[DFT-r2SCAN] Zr6CuAl in I4/mmm: average Bader charge of Zr = 0.38 e, average Bader charge of Cu = -1.13 e, average Bader charge of Al = -1.12 e
[DFT-HSE06] Mn2AlB2 MAB phase, +3% biaxial strain in the (001) plane (remark: doubtful: it relaxed to a cell whose proportions differ from the given one's by over 8%): wavenumber of the lowest-lying optical phonon at the Brillouin zone centre (negative if imaginary) = 207.2 cm⁻¹